Calculated properties

Within r2SCAN, RhGa2Sn (space group Cmcm) is found to have an E_hull of 103 meV/atom, a cohesive energy of the solid of 3.93 eV/atom, a N(E_F) of 0.29 per eV per atom, a bare electronic specific heat coefficient γ of 2.72 mJ/(mol K²), a calculated density of 8.54 g/cm^3 and a formation energy with SOC of -0.327 eV/atom. Within r2SCAN, intermetallic Sr3Ag4Sn4 (space group No. 71) is found to have an E_hull of 32 meV/atom, a cohesive energy of the solid of 3.17 eV/atom, a N(E_F) of 0.54 per eV per atom, a bare electronic specific heat coefficient γ of 14.0 mJ/(mol K²), a calculated density of 6.70 g/cm^3 and a formation energy with SOC of -0.458 eV/atom. the strontium aluminum silicide Sr6AlSi2 (space group No. 12) was studied in r2SCAN, where its E_hull equals 68 meV/atom, its cohesive energy of the solid equals 2.93 eV/atom, its N(E_F) equals 0.51 per eV per atom, its bare electronic specific heat coefficient γ equals 10.89 mJ/(mol K²) and its calculated density equals 3.12 g/cm^3. the lanthanum gallium germanide La2Ga3Ge (space group No. 187) was studied in r2SCAN, where its E_hull equals 15 meV/atom, its cohesive energy of the solid equals 4.21 eV/atom, its N(E_F) equals 0.41 per eV per atom, its bare electronic specific heat coefficient γ equals 5.82 mJ/(mol K²) and its calculated density equals 6.58 g/cm^3. the lanthanum gallium silicide LaGa2Si2 (space group No. 164) was studied in r2SCAN, where its E_hull equals 111 meV/atom, its cohesive energy of the solid equals 4.19 eV/atom, its N(E_F) equals 0.37 per eV per atom, its bare electronic specific heat coefficient γ equals 4.35 mJ/(mol K²) and its calculated density equals 5.09 g/cm^3. the titanium chromium bismuth antimonide Ti10CrBi4Sb (space group No. 97) was studied in r2SCAN, where its E_hull equals 49 meV/atom, its cohesive energy of the solid equals 4.12 eV/atom, its N(E_F) equals 0.79 per eV per atom, its bare electronic specific heat coefficient γ equals 29.8 mJ/(mol K²), its calculated density equals 8.10 g/cm^3 and its formation energy with SOC equals -0.218 eV/atom. Within r2SCAN, the thallium manganese scandium sulfide Tl3MnSc3S8 (space group No. 166) is found to have an E_hull of 42 meV/atom, a cohesive energy of the solid of 4.40 eV/atom, a N(E_F) of 0.03 per eV per atom, a bare electronic specific heat coefficient γ of 0.9 mJ/(mol K²), a calculated density of 4.91 g/cm^3 and a formation energy with SOC of -1.358 eV/atom. Within r2SCAN, intermetallic HoMn12 (space group No. 119) is found to have an E_hull of 14 meV/atom, a N(E_F) of 0.35 per eV per atom, a bare electronic specific heat coefficient γ of 10.7 mJ/(mol K²), a calculated density of 6.65 g/cm^3 and a net magnetisation without the 4f contribution of 0.00 μB per formula unit.